Computed values

Calculations on Ca1 La7 Si8 Te24 [R3, No. 146] with r²SCAN+rVV10 yield a total magnetization per formula unit of 0.00 Bohr magnetons.